ordered MnAl2.5Ga0.5 in Cmmm by r²SCAN → mean distance from Ga to its 12 nearest neighbours 2.706 Å